Compound & Symmetry & System & Functional & Remark & Result \\
\hline
WLa$_{2}$C$_{2}$ & P4$_{2}$/mnm & - & DFT (r2SCAN) & - & shear modulus 63.2 GPa; Young's modulus 162 GPa; Poisson ratio 0.28; density 8.87 g/cm³; hydrostatic bulk modulus 121 GPa; universal anisotropy index 0.24 \\
Zn$_{2}$Cu$_{4}$MnTi & P4/mmm & - & DFT (r2SCAN) & - & largest spin moment within a sphere 3.86 μB \\
MnLa$_{2}$O$_{2}$Se$_{2}$ & P$\bar{4}$m2 & - & DFT (r2SCAN) & - & field gradient Vzz (La) 8.28 ×10²¹ V/m²; field gradient's asymmetry (La) 0.29; quadrupole coupling size (La) 41.3 MHz; highest NQR line (La) 8.76 MHz; field gradient Vzz (Mn) -0.32 ×10²¹ V/m²; field gradient's asymmetry (Mn) 0.00 \\
Zn$_{4}$SeS$_{3}$ & R3m & - & HSE06 with spin-orbit coupling where it matters, at 300 K & - & density-of-states mass of the electrons in HSE06 0.19 mₑ \\
B2 AlIr & Pm$\bar{3}$m & +1.5% biaxial strain in the (111) plane, other dimensions held & SCAN+rVV10 & doubtful & mean Fermi velocity 4.138 10⁵ m/s \\
Pna21 BeSiN2(010) on Fm-3m CaO(100) & - & - & r²SCAN+rVV10 & - & work of separation 2.45 J/m²; shortest distance across 1.76 Å; interface dipole 3.86 eV \\
Al$_{2}$InSc$_{4}$N$_{7}$ & Cm & - & r²SCAN50 & - & computed widest gap near the Fermi level 4.876 eV; computed gap between filled and empty levels 4.876 eV \\
Ni0.333Ca0.667Nb2O6 & Pbcn & random alloy & r²SCAN+U & - & mixing energy 14.4 meV/atom; interaction parameter 0.581 eV per shared site; net spin moment 0.07 μB/atom; density 4.97 g/cm³; volume above Vegard's law 0.7 % \\
SnYBr$_{5}$ & P2$_{1}$/m & - & r²SCAN+rVV10 & - & electrons per atom (filled shells, Y 4d) 1.7; electrons per atom (filled shells, Sn 5s) 2.0; band centre from the valence band top (filled shells, Sn 5s) -4.67 eV; electrons per atom (filled shells, Sn 5p) 1.4; electrons per atom (filled shells, Br 4p) 5.3; band centre from the valence band top (filled shells, Br 4p) -2.13 eV \\
C$_{11}$H$_{17}$NO$_{3}$ & P1 & - & r²SCAN+rVV10 & - & formation energy -0.2 eV per atom \\
Ba(PF6)F & P-1 & interstitial Ba & hybrid DFT (HSE06) & further charges may be stable & transition level above valence band (+2/0) 4.47 eV; transition level below conduction band (+2/0) 4.22 eV \\
AmRa$_{2}$LiO$_{6}$ & Fm$\bar{3}$m & - & DFT (r2SCAN) & - & energy above hull 8 meV/atom; cohesive energy 4.84 eV/atom; density 8.64 g/cm³; formation energy with spin-orbit coupling -2.571 eV/atom \\